First-principles data

| compound | method | energy relative to the initial configuration [eV] |
|---|---|---|
| Si: the Si(001) surface with 1 Ga and 3 H added, structure ef8fbf | r2SCAN | -0.17 |
| SiO2: α-quartz with 1 C, 1 Na and 1 O added, in charge state +1, structure 66ce14 | PBEsol | -0.08 |
| HfO2: polar orthorhombic HfO2 with 1 C and 1 La added, and 1 Hf and 2 O removed, in charge state +1, structure edc1d1 | PBEsol | 1.05 |